Computed values

| crystal | space group | method | cell volume V (Z = 4) [Å³] |
|---|---|---|---|
| orthorhombic Ni3GeSe4 | Fmm2, orthorhombic | GGA-PBEsol | 620.0 |